[RPA on RPBE's orbitals, for r²SCAN's lowest face] Sc3ZnO (Pm-3m): surface energy γ (RPA) = 1.45 J m⁻²